Computed values

[r2SCAN] Y-Co compound Y4Co3 (R-3m, No. 166): unit-cell volume (hexagonal axes, 21 atoms) = 456.8 Å³
[r2SCAN] Ni-Pt-Al compound NiPtAl4 (P4/mmm, No. 123): unit cell volume = 96.30 Å³, number of formula units Z = 1, volume per atom = 16.05 Å³